Q: What does HSE06 + SOC give for electrons in the conduction band of AgPN2 (No. 122)?
A: The peak thermoelectric power factor per relaxation time at 300 K is 2.9 ×10¹⁰ W/(m K² s), the peak thermoelectric power factor per relaxation time at 600 K is 7.9 ×10¹⁰ W/(m K² s) and the peak thermoelectric power factor per relaxation time at 900 K is 14 ×10¹⁰ W/(m K² s).

Q: What does HSE06 + SOC give for p-type carriers in bromargyrite (AgBr)?
A: The peak thermoelectric power factor per relaxation time at 300 K is 55 ×10¹⁰ W/(m K² s), the peak thermoelectric power factor per relaxation time at 600 K is 140 ×10¹⁰ W/(m K² s) and the peak thermoelectric power factor per relaxation time at 900 K is 200 ×10¹⁰ W/(m K² s).